Mg6FeVO8 [Cmmm]
functional: DFT-r2SCAN
⟨μ$_{spin}$(Fe)⟩ including induced moments: 3.88 Bohr magnetons
⟨μ$_{spin}$(V)⟩ including induced moments: 2.94 Bohr magnetons

Ca2MnNbO6 [P21/m]
functional: r2SCAN+U
⟨μ$_{spin}$(Mn)⟩ including induced moments: 4 Bohr magnetons

BaIrV$_{2}$O$_{8}$ (barium iridium vanadium oxide) [#147]
functional: DFT-r2SCAN
⟨μ$_{spin}$(Ir)⟩ including induced moments: 1 Bohr magnetons

Mg2ScCr3S8 [R-3m]
functional: DFT-r2SCAN
⟨μ$_{spin}$(Cr)⟩ including induced moments: 3 Bohr magnetons

TlAgCoBr$_{4}$ (thallium silver cobalt bromide) [#82]
functional: r2SCAN+U+rVV10
⟨μ$_{spin}$(Co)⟩ including induced moments: 3 Bohr magnetons

Ba$_{2}$ZnRuO$_{6}$ (barium zinc ruthenium oxide) [#225]
functional: DFT-r2SCAN
⟨μ$_{spin}$(Ru)⟩ including induced moments: 1.98 Bohr magnetons

FePdTeO6 [C2]
functional: r2SCAN+U
remark: Some of its fitted couplings may be false, so none of these values can be relied on
⟨μ$_{spin}$(Fe)⟩ including induced moments: 4 Bohr magnetons

Na2Co2MnO6 [C2/m]
functional: r2SCAN+U
⟨μ$_{spin}$(Mn)⟩ including induced moments: 3 Bohr magnetons

EuZnH$_{4}$ (europium zinc hydride) [#62]
functional: r2SCAN+U
⟨μ$_{spin}$(Eu)⟩ including induced moments: 7 Bohr magnetons

La3AlVSe7 [P63]
functional: DFT-r2SCAN
⟨μ$_{spin}$(V)⟩ including induced moments: 2.88 Bohr magnetons

CrHfNbO6 [P42nm]
functional: r2SCAN+U
⟨μ$_{spin}$(Cr)⟩ including induced moments: 3 Bohr magnetons

intermetallic V$_{3}$Mn$_{2}$Rh [#123]
functional: DFT-r2SCAN
⟨μ$_{spin}$(Mn)⟩ including induced moments: 2.75 Bohr magnetons

YBi$_{2}$FeO$_{6}$ (yttrium bismuth iron oxide) [#146]
functional: r2SCAN+U
⟨μ$_{spin}$(Fe)⟩ including induced moments: 5 Bohr magnetons

RuBaO$_{4}$F [#2]
functional: DFT-r2SCAN
⟨μ$_{spin}$(Ru)⟩ including induced moments: 1 Bohr magnetons

h-InMnO$_{3}$ [#185]
functional: DFT-r2SCAN
⟨μ$_{spin}$(Mn)⟩ including induced moments: 3.82 Bohr magnetons

CrAcPoO$_{6}$ [#163]
functional: DFT-r2SCAN
⟨μ$_{spin}$(Cr)⟩ including induced moments: 2.79 Bohr magnetons